Computed values

| crystal | space group | method | result |
|---|---|---|---|
| Ti₃HfS₈ | P3̄m1 | PBE+D3(BJ) | cell volume V 226.1 Å³; number of formula units Z 1 |
| SnCu₈ | I4/mmm | HSE06 | unit cell volume (Z = 2) 235.6 Å³ |
| Ba₅O₉H₂ | P1 | r²SCAN | volume of the conventional unit cell (16 atoms) 255.5 Å³ |
| AgRb₂SbCl₆ | Fm3̄m | GGA-PBEsol | cell volume V 1158 Å³; number of atoms in the cell 40 |
| In3PAs2 | C2221 | MACE-MPA-0 (machine-learned potential) | volume of the conventional unit cell 685.2 Å³; number of atoms in the cell 24 |
| Ni₂WNbGe₂ | Pmn2₁ | HSE06 | cell volume 163.9 Å³; number of formula units Z 2; volume per atom 13.66 Å³ |
| Zn₂Ru₂YC | P4/mmm | SevenNet-0 (machine-learned potential) | volume of the unit cell (Z = 1) 91.30 Å³ |
| hexagonal ZnLiSb | - | HSE06 | unit cell volume (Z = 2) 122.6 Å³ |
| Sc₂AsS | R3̄m | GGA-PBEsol | unit-cell volume (hexagonal axes) 221.3 Å³; number of atoms in the cell 12 |
| Ni₃Fe₂Ru | P4/mmm | GGA-PBEsol | unit cell volume (6 atoms) 67.42 Å³ |
| Zn₃MgSeTe₃ | R3m | r²SCAN | unit cell volume (hexagonal axes) 674.5 Å³; number of formula units Z 3 |
| ordered TlAuSe₀.₅Te₀.₂₅S₀.₂₅ | Imm2 | r²SCAN+SOC | cell volume V 716.2 Å³; number of atoms in the cell 24; volume per atom 29.84 Å³ |